BaAu₂O₄ (112) deposited on Ca₃AsN (100) was studied in r2SCAN+rVV10 with HSE06 band edges, where its Ev(BaAu₂O₄) - Ev(Ca₃AsN) equals -1.36 eV and its Ec(BaAu₂O₄) - Ec(Ca₃AsN) equals 0.01 eV.

CuAlS₂ (110) deposited on BeSe (110) was studied in r2SCAN+rVV10, where its Ev(CuAlS₂) - Ev(BeSe) equals 0.54 eV.

Sr₃Ti₂O₇ (001) deposited on SrTiO₃ (100) was studied in r2SCAN+rVV10 with HSE06 band edges, where its Ev(Sr₃Ti₂O₇) - Ev(SrTiO₃) equals -0.196 eV and its Ec(Sr₃Ti₂O₇) - Ec(SrTiO₃) equals -0.0789 eV.

Within HSE06 hybrid DFT, AlP (110) deposited on GaAs (110) is found to have an Ev(AlP) - Ev(GaAs) of -1.19 eV.